Simulation summary

ordered Mg0.5Zn0.5Ga3 in P4/mmm by DFT (r2SCAN) -> E above hull 113 meV/atom, atomization energy per atom 2.48 eV atom⁻¹, DOS at the Fermi level 0.31 per eV per atom, Sommerfeld parameter γ from the bare DOS at E_F 2.92 mJ/(mol K²), ρ 6.07 g/cm3
Hf2Pt9Au in P4/mmm by DFT (r2SCAN) -> E above hull 11 meV/atom, atomization energy per atom 6.38 eV atom⁻¹, DOS at the Fermi level 0.64 per eV per atom, Sommerfeld parameter γ from the bare DOS at E_F 18.1 mJ/(mol K²), ρ 19.96 g/cm3, E_form (SOC) -0.754 eV atom⁻¹
Cs2MgU3O12 in R-3m by DFT (r2SCAN) -> E above hull 99 meV/atom, atomization energy per atom 5.80 eV atom⁻¹, DOS at the Fermi level 0.55 per eV per atom, Sommerfeld parameter γ from the bare DOS at E_F 23.2 mJ/(mol K²), ρ 6.12 g/cm3, E_form (SOC) -2.903 eV atom⁻¹
La2PdCu6Al3 in P2/m by DFT (r2SCAN) -> E above hull 11 meV/atom, atomization energy per atom 4.26 eV atom⁻¹, DOS at the Fermi level 0.47 per eV per atom, Sommerfeld parameter γ from the bare DOS at E_F 13.2 mJ/(mol K²), ρ 7.00 g/cm3
Y3S4 in C2/m by DFT (r2SCAN) -> E above hull 0.0 meV/atom, atomization energy per atom 5.84 eV atom⁻¹, DOS at the Fermi level 0.26 per eV per atom, Sommerfeld parameter γ from the bare DOS at E_F 4.27 mJ/(mol K²), ρ 3.83 g/cm3
Y2Co3CuGe4 in P-4m2 by DFT (r2SCAN) -> E above hull 59 meV/atom, atomization energy per atom 4.68 eV atom⁻¹, DOS at the Fermi level 0.52 per eV per atom, Sommerfeld parameter γ from the bare DOS at E_F 12.3 mJ/(mol K²), ρ 7.38 g/cm3
YCuAl in P-62m by DFT (r2SCAN) -> E above hull 0.0 meV/atom, atomization energy per atom 4.35 eV atom⁻¹, DOS at the Fermi level 0.60 per eV per atom, Sommerfeld parameter γ from the bare DOS at E_F 4.23 mJ/(mol K²), ρ 5.22 g/cm3
Nb3B3C in Cmcm by DFT (r2SCAN) -> E above hull 2 meV/atom, atomization energy per atom 7.28 eV atom⁻¹, DOS at the Fermi level 0.22 per eV per atom, Sommerfeld parameter γ from the bare DOS at E_F 3.64 mJ/(mol K²), ρ 7.32 g/cm3